{"compound": "TiPtCu₄", "space_group": "No. 216", "method": "PBEsol+DMFT", "Sommerfeld coefficient γ [mJ/(mol K²)]": 4.056}
{"compound": "TiPd4", "space_group": "I4/m", "system": "(110) surface, 4.4 Å film", "method": "PBEsol+DMFT", "Sommerfeld coefficient γ [mJ/(mol K²)]": 17.525}
{"compound": "LaRh₂O₆", "space_group": "No. 162", "system": "+2.4% equibiaxial strain in (101̄0)", "method": "PBEsol+DMFT", "Sommerfeld coefficient γ [mJ/(mol K²)]": 61.812}
{"compound": "Ti₂FeIr₂PdTl₂", "space_group": "No. 115", "system": "lattice parameters set to Ti₂FeIr₂PdAl₂ values", "method": "PBEsol+DMFT", "Sommerfeld coefficient γ [mJ/(mol K²)]": 17.440}
{"compound": "ordered ZrVS₃.₅Se₀.₅", "space_group": "No. 8", "method": "PBEsol+DMFT", "Sommerfeld coefficient γ [mJ/(mol K²)]": 31.980}
{"compound": "TaTi₃CN₃", "space_group": "No. 99", "method": "PBEsol+DMFT", "Sommerfeld coefficient γ [mJ/(mol K²)]": 8.528}
{"compound": "NbMoO5", "space_group": "P4/nmm", "method": "PBEsol+DMFT", "Sommerfeld coefficient γ [mJ/(mol K²)]": 9.597}
{"compound": "NbZr₂CN₂", "space_group": "No. 44", "method": "PBEsol+DMFT", "Sommerfeld coefficient γ [mJ/(mol K²)]": 4.956}
{"compound": "Nb₂AlC MAX phase", "experiment": "Sommerfeld coefficient 6 mJ/(mol K²) (MAX phase, low-temperature heat capacity)", "method": "PBEsol+DMFT", "Sommerfeld coefficient γ [mJ/(mol K²)]": 4.372}
{"compound": "Ir₃Co", "space_group": "No. 166", "method": "PBEsol+DMFT", "Sommerfeld coefficient γ [mJ/(mol K²)]": 19.928}
{"compound": "Ba3Ta2TiO9", "space_group": "P-3m1", "method": "PBEsol+DMFT", "Sommerfeld coefficient γ [mJ/(mol K²)]": 15.06}
{"compound": "ordered W₀.₅Mo₀.₅GeSi", "space_group": "No. 38", "method": "PBEsol+DMFT", "Sommerfeld coefficient γ [mJ/(mol K²)]": 0.705}